Simulation summary

1. monoclinic Mn2Nb2O7 (C2/m): r2SCAN+U 46 component of the elastic stiffness tensor in Voigt notation 3.6 GPa
2. NASICON-type MnTi4(PO4)6: r²SCAN enthalpy of formation -2.73 eV atom⁻¹